First-principles data

With HSE, we obtain for Se-site N in Rb₄Th₂(P₂Se₆)₃ [P-1, No. 2] (Wyckoff 2i, at 0.11 0.27 0.83 in direct coordinates) (remark: further charges may be stable) a (1+/1-) thermodynamic transition level above the valence band edge of 0.51 eV and a (1+/1-) thermodynamic transition level below the conduction band edge of 1.82 eV.
With r²SCAN, we obtain for the complex formed by Zn-site Al and the H interstitial in zincblende ZnS [F-43m, No. 216] a (2+/0) thermodynamic transition level above the valence band edge of 0.89 eV.
Calculations on O-site F in Ga₂Si₂O₇ [P2₁/c, No. 14] (Wyckoff position 4e at (0.3, 0.51, 0.15)) with r2SCAN with HSE06 band edges yield a (1+/0) thermodynamic transition level above the valence band edge of 4.42 eV and a (1+/0) thermodynamic transition level below the conduction band edge of 1.41 eV.
Calculations on a Ge vacancy in chalcopyrite MgGeP₂ with r2SCAN with HSE06 band edges (remark: further charges may be stable) yield a (2+/1+) thermodynamic transition level above the valence band edge of 0.47 eV, a (2+/1+) thermodynamic transition level below the conduction band edge of 1.64 eV, a (1+/0) thermodynamic transition level above the valence band edge of 0.60 eV, a (1+/0) thermodynamic transition level below the conduction band edge of 1.50 eV, a (0/2-) thermodynamic transition level above the valence band edge of 1.87 eV and a (0/2-) thermodynamic transition level below the conduction band edge of 0.24 eV.
Calculations on N on O's site in Ba2NdSbO6 [R-3] with HSE (remark: 4f levels left out) yield a (3+/2+) thermodynamic transition level above the valence band edge of 0.38 eV, a (3+/2+) thermodynamic transition level below the conduction band edge of 5.35 eV, a (2+/0) thermodynamic transition level above the valence band edge of 1.55 eV, a (2+/0) thermodynamic transition level below the conduction band edge of 4.17 eV, a (0/1-) thermodynamic transition level above the valence band edge of 2.25 eV and a (0/1-) thermodynamic transition level below the conduction band edge of 3.48 eV.
Calculations on the complex formed by Si-site P and the F interstitial in zincblende SiGe (modeled as an ordered alloy) with HSE (remark: P_Si–F_i(+2) can rearrange into a lower defect) yield a (2+/0) thermodynamic transition level above the valence band edge of 0.07 eV and a (2+/0) thermodynamic transition level below the conduction band edge of 1.03 eV.
With HSE, we obtain for a S interstitial in ZnBe₂S₃ [Fdd2, No. 43] a (2+/1+) thermodynamic transition level above the valence band edge of 0.19 eV, a (2+/1+) thermodynamic transition level below the conduction band edge of 3.91 eV, a (1+/0) thermodynamic transition level above the valence band edge of 0.52 eV, a (1+/0) thermodynamic transition level below the conduction band edge of 3.58 eV, a (0/2-) thermodynamic transition level above the valence band edge of 3.44 eV and a (0/2-) thermodynamic transition level below the conduction band edge of 0.66 eV.
Calculations on a Sr vacancy in SrAu₂S₂ [I4₁/amd, No. 141] with r2SCAN+rVV10 with HSE06 band edges (remark: further charges may be stable) yield a (0/1-) thermodynamic transition level above the valence band edge of 0.05 eV, a (0/1-) thermodynamic transition level below the conduction band edge of 2.37 eV, a (1-/2-) thermodynamic transition level above the valence band edge of 0.21 eV and a (1-/2-) thermodynamic transition level below the conduction band edge of 2.22 eV.